Computed values

We ran rev-vdW-DF2 on phosphorus pentaiodide (P4/nmm) (P = 4 GPa) and found that its volume per atom is 33 A^3/atom. When a (10-10)-oriented surface of β-NaCaAlF6 (top layer F, then F, F and NaCaAl, from the bulk band edges) is calculated with DFT-HSE06, the surface electron affinity (EA) is 1.4 eV. When Ca3In2O6 (I4/mmm) is calculated with DFT-HSE06, the calculated band gap is 2.4 eV. We ran HSE06+SOC on Ag2HgGeTe2Se2 (C2) and found that its undoped conductivity σ divided by scattering time τ at 300 K is 0.00011 ×10¹⁸ per Ω m s, its undoped conductivity σ divided by scattering time τ at 600 K is 0.029 ×10¹⁸ per Ω m s and its undoped conductivity σ divided by scattering time τ at 900 K is 0.25 ×10¹⁸ per Ω m s.